[HSE06+SOC] beta-tin monoselenide: intrinsic Seebeck coefficient at 300 K = 169 uV/K, intrinsic Seebeck coefficient at 600 K = 79 uV/K, intrinsic Seebeck coefficient at 900 K = 36 uV/K
[r²SCAN] Fe2VS4 in Cm, No. 8: elastic stiffness C46 = 0.6 GPa
[PBEsol, with HSE06's band energies] Li2WS4 in I-42m, No. 121: acoustic-mode share of the resistance to electron transport, to the nearest 5 percent = 35 %, electron momentum relaxation time = 27 fs, electron mobility along the highest-mobility axis (full matrix elements) = 67 cm² V⁻¹ s⁻¹, absolute value of the Seebeck coefficient S at n = 10¹⁸ cm⁻³ (n-type, same model) = 420 uV/K, DOS effective mass m*d of electrons with HSE06 band energies = 0.80 mₑ, electron mobility perpendicular to the c axis = 54 cm² V⁻¹ s⁻¹
[GGA-PBEsol] Zn5SSe4 in R3m, +2.4% biaxial strain in the (11-20) plane (remark: doubtful): relative permittivity εr (electronic contribution, averaged over directions) = 7.275, mean long-wavelength refractive index = 2.697
[PBE0] beta-gallium(III) oxide in C2/m, No. 12, (Cl(O) + C(O)) complex (remark: C_O–Cl_O(+5) may not be converged; the host may rearrange around C_O–Cl_O(+5)): E_bind ((C(O)–Cl(O))^••••• formed from C(O)^•••• + Cl(O)^•, positive means attraction) = -1.06 eV
[r²SCAN] Ba3Au3Zn2 in Cmcm, No. 63: N_5d(EF) of Ba in states/(eV·Ba atom) = 0.95, N_5d(EF) of Au in states/(eV·Au atom) = 0.047, N_3d(EF) of Zn in states/(eV·Zn atom) = 0.005
[r²SCAN] Mg2Zr2Ir3 in R-3m, No. 166: average Bader volume of Mg = 6.5 Å3, average Bader volume of Zr = 13.5 Å3, average Bader volume of Ir = 29.7 Å3
[r²SCAN] Magnéli phase V5O9(10-1), O termination above O, O, O, 2 V and O: work function = 5.58 eV
[r2SCAN+rVV10 shifted to the HSE06 gap] Rb2AgCuCl4 in Fddd, No. 70: refractive index in the long-wavelength limit = 1.70, electronic contribution to the dielectric constant = 2.90, n(589 nm) = 1.73, birefringence Δn at long wavelengths = 0.031, refractive-index anisotropy at 589 nm = 0.031, Abbe number Vd = 38
[r²SCAN] La3ZnAlS7 in P6_3, No. 173: magnitude of the Zn quadrupole coupling constant = 47.7 MHz, highest ν_NQR(Zn) = 14.3 MHz, electric field gradient Vzz at Al = -0.42 ×10²¹ V/m², η of the EFG at Al = 0.00, magnitude of the Al quadrupole coupling constant = 1.49 MHz, highest ν_NQR(Al) = 0.448 MHz
[HSE06+SOC] BaAu2GeSe2S2 in C2, No. 5, positive charge carriers (holes): S at carrier concentration 1e+18 cm⁻³ and T = 600 K = 502 uV/K, S at carrier concentration 1e+19 cm⁻³ and T = 600 K = 306 uV/K, S at carrier concentration 1e+20 cm⁻³ and T = 600 K = 129 uV/K
[r²SCAN] Pt6BBi2 in C2/m, No. 12: 400–700 nm absorption cross section per volume of a sphere in water in the small-particle limit = 11 μm²/μm³, 700–1350 nm absorption cross section per volume of a sphere in water in the small-particle limit = 3.8 μm²/μm³
[r²SCAN] SrAg2GaGe in Imm2, No. 44: mean interband ε″ (800–2500 nm) = 16
[r²SCAN] BaPdSc2O6 in P-1: magnetic moment = 0.00 Bohr magnetons per atom
[HSE] CsK2ZnF6 in P2_1/c, No. 14: computed direct band gap = 1.13 eV
[HSE] YGa5AlN7 in R3m, No. 160, on the lattice of YSc5AlN7: computed direct gap Eg,dir = 1.668 eV
[r²SCAN] Y4MgRh2Cu in P4/mmm, No. 123: closest Y–Cu contact distance = 2.99 Å, closest Y–Rh contact distance = 2.99 Å, closest Y–Mg contact distance = 3.08 Å
[r²SCAN] CaRuCuGe2 in I-4m2 (remark: metallic, and in good metals electrons carry most of the heat): Wiedemann–Franz electronic thermal conductivity at 300 K = 24 W/m·K, Pugh's ductility index (B/G) = 2.10, speed of sound (longitudinal) = 4.93 km s⁻¹, shear sound velocity = 2.66 km s⁻¹, mean sound speed = 2.97 km s⁻¹, Debye temperature (ΘD) = 340 K, lower limit of lattice thermal conductivity = 0.84 W/m·K
[r2SCAN+SOC] BiGaRh2S6 in P21/m, electrons (remark: The undoped crystal's own electrons and holes change the coefficient by 10 μV/K or more up to 10¹⁸ per cm³ at 600 K and up to 10¹⁹ at 900 K, and the second set's often at heavier doping and lower temperature too. Those values hang on the gap, and on giving electrons and holes the same relaxation time. r2SCAN usually makes a gap too narrow. HSE06 gives these bands a gap of 1.55 eV): S at carrier concentration 1e+18 cm⁻³ and T = 600 K = -663 uV/K, S at carrier concentration 1e+19 cm⁻³ and T = 600 K = -477 uV/K, S at carrier concentration 1e+20 cm⁻³ and T = 600 K = -280 uV/K, S at carrier concentration 1e+21 cm⁻³ and T = 600 K = -101 uV/K
[r²SCAN] Ti7Mo(CO3)16 in P-1: bulk modulus K = 39 GPa
[r²SCAN] ScNi3 in R-3m, No. 166: worst-axis resistivity scaling figure of merit ρ0 × λ = 20.1 ×10⁻¹⁶ Ω m², transport spin polarization Pt = 5 %
[r2SCAN+rVV10] cubic CdS(100)/orthorhombic As2O5(100) junction: d_min (film–substrate) = 1.67 Å
[r2SCAN+SOC] CrV2O7 in Pa-3: orbital moment μL of Cr for spins parallel to the a axis = -0.039 Bohr magnetons, orbital moment μL of V for spins parallel to the a axis = -0.002 Bohr magnetons
[DD-RSH-CAM] Sr3SeF3 in R-3, No. 148, Se(i)^× defect, 28-atom cell: computed largest Eg near the Fermi energy = 2.261 eV, computed energy of the lowest unoccupied state relative to the highest occupied state = 1.923 eV